Calculated properties

With r2SCAN, we obtain for Fe8Co2Ge (space group P-1, #2) a net magnetic moment μ of 2.2 μ_B/atom.

Calculations on holes in HgCdS2 (space group Pmn21) with HSE06 + spin-orbit coupling yield a thermoelectric power at 600 K and a carrier density of 1e+18 cm⁻³ of 642 μV K⁻¹, a thermoelectric power at 600 K and a carrier density of 1e+19 cm⁻³ of 445 μV K⁻¹, a thermoelectric power at 600 K and a carrier density of 1e+20 cm⁻³ of 258 μV K⁻¹ and a thermoelectric power at 600 K and a carrier density of 1e+21 cm⁻³ of 107 μV K⁻¹.